Computed values

Ba2SrO3 (Immm) was studied in r2SCAN0, where its unit-cell volume (Z = 2) equals 235.7 Å³ and its volume per atom equals 19.64 Å³. TaNbCSe$_2$ (P3m1) was studied in r2SCAN+rVV10, where its unit-cell volume (5 atoms) equals 87.33 Å³.